Calculated properties

Compound  Symmetry  Theory  Result
rhombohedral Sc₄RhCu₂Pb  R3̄m, rhombohedral  PET-OMat-S (machine-learned potential)  unit cell volume (hexagonal axes) 455.6 Å³; number of formula units Z 3; volume per atom 18.98 Å³
Fe2ZnAl3  C2  r2SCAN  unit-cell volume (12 atoms) 159.8 Å³
ThCr2Si2-type Co2TlS2  I4/mmm  PBE  unit cell volume (10 atoms) 182.1 Å³
rhombohedral BiNi₃O₆  R3, rhombohedral  r2SCAN+U+rVV10  unit cell volume (hexagonal axes, Z = 3) 317.1 Å³; volume per atom 10.57 Å³
orthorhombic ScSe₃  Cmcm, orthorhombic  rev-vdW-DF2  cell volume 338.6 Å³; number of atoms in the cell 16; volume per atom 21.16 Å³
rock-salt PbSe  Fm-3m  SCAN  volume of the conventional unit cell (8 atoms) 232.9 Å³
Li2IrAu  Imm2  r2SCAN  cell volume V (Z = 2) 113.2 Å³
trigonal Ti₂Sn₃S₆Se₄  P3m1, trigonal  vdW-DF2  volume of the unit cell (15 atoms) 383.3 Å³; volume per atom 25.55 Å³
tetragonal Ta₅NbMo₄  P4/mmm, tetragonal  r2SCAN  unit cell volume 169.1 Å³; number of formula units Z 1
Ag2InBS4  I-4  PET-OMat-S (machine-learned potential)  conventional cell volume (Z = 2) 329.6 Å³
monoclinic FeGa₂VO₆  C2/c, monoclinic  r2SCAN+U  volume of the unit cell (40 atoms) 438.8 Å³; volume per atom 10.97 Å³
trigonal NbSi₃C₄  P3m1, trigonal  GFN1-xTB (tight binding)  conventional cell volume 95.46 Å³; number of formula units Z 1
BaFe2AsP  I4mm  r2SCAN  cell volume 204.3 Å³; number of formula units Z 2; volume per atom 20.43 Å³
Nb2WTiC4  P3m1  PBEsol  cell volume V 86.81 Å³; number of formula units Z 1
rhombohedral Sr₂La₂ZnW₂O₁₂  R3̄m, rhombohedral  PBEsol  cell volume (hexagonal axes) 714.5 Å³; number of formula units Z 3
trigonal CaIn₃Ge₄  P3m1, trigonal  r2SCAN  cell volume V (Z = 10) 2006 Å³; volume per atom 25.08 Å³